Simulation summary

Within DFT-r2SCAN, Ac2InNiPd (space group Pmc2_1) is found to have a unit-cell volume (10 atoms) of 260.1 Å³ and a volume per atom of 26.01 Å³.
BaS3V (space group Cmcm) was studied in r2SCAN+rVV10, where its unit-cell volume (Z = 4) equals 473.8 Å³ and its volume per atom equals 23.69 Å³.
Within DFT-PBEsol, AuGeSb (space group P3m1) is found to have a unit-cell volume of 64.49 Å³ and a number of formula units Z of 1.
Within DFT-r2SCAN, As2PtRb2 (space group Cmcm) is found to have a unit-cell volume (20 atoms) of 619.0 Å³.
Within DFT-PBE, In2GaAlO6 (space group R3) is found to have a unit-cell volume (hexagonal axes) of 342.4 Å³ and a number of atoms in the cell of 30.
CoNi2Sb6 (space group P-31m) was studied in DFT-r2SCAN, where its unit-cell volume (Z = 1) equals 187.0 Å³.
Within DFT-PBEsol, Ta2WN3 (space group R32) is found to have a unit-cell volume (hexagonal axes, 18 atoms) of 187.6 Å³.
PdCoGeSi (space group Pm) was studied in PET-OMat-S (machine-learned potential), where its unit-cell volume equals 112.3 Å³, its number of formula units Z equals 2 and its volume per atom equals 14.04 Å³.
B6ClK3O10 (space group R3m) was studied in DFT (LDA), where its unit-cell volume (hexagonal axes) equals 743.4 Å³ and its number of atoms in the cell equals 60.
Within DFT-r2SCAN, NaCr2S4 (space group P2/m) is found to have a unit-cell volume of 138.7 Å³ and a number of atoms in the cell of 7.
RbCdP (space group P-6m2) was studied in PET-OMat-S (machine-learned potential), where its unit-cell volume (3 atoms) equals 93.82 Å³.
Within r2SCAN+D3(BJ), BaLi2S2 (space group P-3m1) is found to have a unit-cell volume of 112.5 Å³, a number of formula units Z of 1 and a volume per atom of 22.49 Å³.